Simulation summary

We ran an optimally tuned hybrid on calcium difluoride in P4/nmm, #129 and found that its calculated band gap is 12.1 eV. As measured, CaF2 (Fm-3m) has a band gap of 12.0 eV (approximate value).

We ran TM on V5Ir in Cmmm (+3% biaxial strain in the (100) plane, other dimensions held) and found that its calculated band gap is 0.0 eV.

We ran hybrid DFT (HSE06) on C7H13NO4 in Pc and found that its calculated band gap is 6.6 eV.

We ran hybrid DFT (HSE06) on RuPSe in P21/c, #14 (cell parameters taken from RuAsSe) and found that its calculated band gap is 0.8 eV.

We ran DFT (PBEsol) on Pd3Zn in Pm-3m, #221 (biaxial ε∥ = -1.5%, (001) plane) and found that its calculated band gap is 0.0 eV.

When Cu2InGaS4 in I-42m, #121 is calculated with hybrid DFT (HSE06), the calculated band gap is 1.4 eV.

When magnesium hafnate in R-3, #148 is calculated with GW (G0W0@r2SCAN), the calculated band gap is 7.6 eV.

When MgWIr2 in P4/mmm, #123 is calculated with DFT (r2SCAN), the calculated band gap is 0.0 eV.

We ran DFT (r2SCAN) on Ho3AuO6 in P-1, #2 (remark: 4f levels left out) and found that its calculated band gap is 2.3 eV.

We ran DFT (r2SCAN) on TiIr4Zn3 in Im-3m, #229 and found that its calculated band gap is 0.0 eV.

We ran r2SCAN+rVV10 on Lu3NbOs4 in P4/mmm, #123 and found that its calculated band gap is 0.0 eV.

We ran DFT (r2SCAN) on Mn3Sn2S2 in R-3m, #166 and found that its calculated band gap is 0.0 eV.

When GaSe2 in P-1, #2 is calculated with HSE06+D3(BJ), the calculated band gap is 1.3 eV.

We ran DFT (PBEsol) on La2FeAlSe6 in Fm-3m (remark: doubtful) and found that its calculated band gap is 0.0 eV.

When La2RuAgIn in P21/m, #11 is calculated with DFT (r2SCAN), the calculated band gap is 0.0 eV.

We ran hybrid DFT (HSE06) on dirubidium pentasulfide in P212121, #19 and found that its calculated band gap is 2.7 eV.

We ran optB88-vdW on Li2ThGeSe4 in P2/m, #10 and found that its calculated band gap is 1.2 eV.

When BaHfP2O8 in C2/m (+1.5% uniaxial strain along [001], other dimensions held) is calculated with DD-PBE0+SOC, the calculated band gap is 8.6 eV.

We ran hybrid DFT (HSE06) on Rb2Ag2NpS4 in C2/m, #12 and found that its calculated band gap is 1.9 eV.

When SnTeO4 in C2 is calculated with r2SCAN+rVV10, the calculated band gap is 1.0 eV.

We ran r2SCAN+rVV10 on Rb3Cu5Se5 in P4/nmm, #129 and found that its calculated band gap is 0.0 eV.

When indium(II) sulfide in Pnnm, #58 is calculated with r2SCANh, the calculated band gap is 2.3 eV. In experiments on it, the band gap is 1.9 eV (orthorhombic).

We ran hybrid DFT (HSE06) on Ag2CdSiTe2S2 in C2, #5 and found that its calculated band gap is 1.6 eV.

When NaInNb(PO4)3 in R-3, #148 is calculated with an optimally tuned hybrid with spin-orbit coupling, the calculated band gap is 6.3 eV.

We ran DFT (r2SCAN) on Ba2Sr3 in R-3m, #166 and found that its calculated band gap is 0.0 eV.

When Cd4TeSeS2 in I-42m is calculated with hybrid DFT (HSE06), the calculated band gap is 1.6 eV.

When Tl2BaTa2O7 in I4/mmm, #139 is calculated with DFT (r2SCAN), the calculated band gap is 2.3 eV.

We ran DFT (PBEsol) on ZrZn2Si in P4/mmm, #123 and found that its calculated band gap is 0.0 eV.

When Ga5PAs3Sb in R3m, #160 is calculated with DFT (PBEsol), the calculated band gap is 0.0 eV.

We ran DFT (r2SCAN) on TlMn(SeO4)2 in C2/m, #12 and found that its calculated band gap is 0.8 eV.

When rhombohedral lanthanum iron oxide in R-3c, #167 (biaxial ε∥ = -2.4%, (0001) plane) is calculated with PBEsol+DMFT, the calculated band gap is 2.4 eV.

When MoRuCo4 in F-43m, #216 is calculated with DFT (PBEsol), the calculated band gap is 0.0 eV.